Computed values

Compound, Symmetry, Theory, Remark, Result
L21 MnCo2Al, -, r²SCAN+rVV10, -, total spin moment 4.17 μB/formula unit
trigonal CoNi4Al5, P3m1, PBEsol, another spin order may be lower, magnetic moment per formula unit 1.14 μB
rhombohedral Mg3Ni3MnO8, R-3m, r²SCAN+U, -, M_tot per f.u. 3.0 μB
tetragonal TaCo2, I4/mmm, HSE06, other calculations of this phase find no net moment, total spin moment 3.31 μB per formula unit
rhombohedral HgAuTe2, R-3m, r²SCAN, -, net magnetic moment 0.00 μB/formula unit
cubic LaScF6, Fm-3m, r²SCAN+U, -, magnetic moment 0.00 μB per formula unit
1T-VSe2, -, RPBE, in its own antiferromagnetic order, total magnetic moment 0.00 μB per formula unit
orthorhombic ZrVN2, Pmm2, HSE06, another spin order may be lower, magnetic moment 1.15 μB/formula unit
triclinic Ba2(CO3)(TeO3), P-1, r²SCAN, -, total magnetic moment per formula unit 0.00 μB
orthorhombic Li5Sn, Cmcm, PBE, -, total magnetic moment 0.00 μB/formula unit
cubic Tb4Sb3Te, Pm-3m, r²SCAN+rVV10, 4f moments left out, magnetic moment 0.00 μB per formula unit
orthorhombic CsUZrTe5, Pmma, PBEsol+D3(BJ)-ATM, doubtful; other calculations of this phase find no net moment, net moment 1.72 μB/formula unit
monoclinic SrCa2AlN3, P21/c, r²SCAN, -, magnetic moment 0.00 μB/formula unit
cubic Tl2VF6, Fm-3m, PBEsol, another spin order may be lower, magnetic moment per formula unit 1.00 μB
trigonal AgTa4S8, P3m1, r²SCAN, the magnetic order is undecided, total spin moment 0.00 μB/formula unit
TiOsFeAl, F-43m, LDA, another spin order may be lower, magnetic moment 0.59 μB/formula unit
Ag2InAs, P63/mmc, r²SCAN+rVV10, -, net magnetic moment 0.00 μB/formula unit
monoclinic Ge3Se2Br2, P21, r²SCAN+rVV10, -, net moment 0.00 μB/formula unit
rhombohedral Ba8Ga4HfTiTe2O24, R-3m, r²SCAN, -, magnetic moment 0.00 μB per formula unit
tetragonal Eu4Au7Sn9, P-4m2, PBE+U, -, net moment 0.00 μB/formula unit
monoclinic K2Cr3S6, C2/m, r²SCAN, -, net magnetic moment 8.00 μB/formula unit
monoclinic BaP2TeO8, C2/m, r²SCAN, -, magnetic moment 0.00 μB per formula unit
orthorhombic TlInCl2, Amm2, r²SCAN+rVV10, -, total spin moment per formula unit 0.00 μB
triclinic CaLaFeWO6, P1, r²SCAN+U, -, magnetic moment 0.00 μB per formula unit